Calculated properties

| Compound | Space group | Theory | Lowest optical phonon at the zone centre (negative if imaginary) [cm⁻¹] | Mean electronic relative permittivity | Long-wavelength refractive index (mean over directions) | Birefringence (extraordinary less ordinary index) |
|---|---|---|---|---|---|---|
| RbLi2AsBr6 | R-3 | DFT-PBEsol | 41.11 | 3.589 | 1.894 | -0.282 |